Calculations on Ti3Zn2Al (P4/mmm) with r2SCAN yield a DOS near E_F (about ±0.2 eV) of 0.934 states/eV per atom, an orientationally averaged unscreened plasma frequency of 4.046 eV, an intraband plasma frequency ω_p (E ∥ ab) of 4.397 eV, a ħω_p,c of 3.232 eV, an orientationally averaged ρλ figure of merit of 10.40 10⁻¹⁶ Ω m² and a ρλ figure of merit for basal-plane transport of 8.471 10⁻¹⁶ Ω m².

Calculations on HfTiAg2 (P4mm) with WC yield a DOS near E_F (about ±0.2 eV) of 0.562 states/eV per atom and a ⟨v_F⟩ of 4.355 10⁵ m/s.

With r2SCAN, we obtain for the (10-10) Yb3AuIn3Ge2 surface (P-62m) (12.6 Å film) (remark: doubtful) a DOS near E_F (about ±0.2 eV) of 3.683 states/eV per atom.

Calculations on MoWIr2Co4 (Amm2) with mBEEF yield a DOS near E_F (about ±0.2 eV) of 0.507 states/eV per atom, a spin polarization near the Fermi level of 11.73 % and a largest on-site spin moment of 1.232 μ_B.

Calculations on the (0 1 0) Ru3CoNi2 surface (Cm) (6.5 Å film) with r2SCAN (remark: doubtful) yield a DOS near E_F (about ±0.2 eV) of 1.158 states/eV per atom, a spin polarization near the Fermi level of -8.82 % and a largest on-site spin moment of 2.015 μ_B.

Calculations on the (1 0 0) LaCu2P2 surface (I4/mmm) (11.6 Å film) with LDA yield a DOS near E_F (about ±0.2 eV) of 0.296 states/eV per atom.

Calculations on the (1 0 1) RuNi8 surface (I4/mmm) (12.7 Å film) with HSE06 (remark: doubtful: the cells may be in different spin or electronic states, so their differences needn't come from the stated change) yield a DOS near E_F (about ±0.2 eV) of 0.252 states/eV per atom and a spin polarization near the Fermi level of -0.52 %.

Calculations on MnAl (Pm-3m) with r2SCAN yield a DOS near E_F (about ±0.2 eV) of 0.513 states/eV per atom, a ⟨v_F⟩ of 5.591 10⁵ m/s, a spin polarization near the Fermi level of -38.59 % and a largest on-site spin moment of 3.327 μ_B. In experiments on MnAl (τ, P4/mmm), the ordered moment is 1.94 μB (for Mn).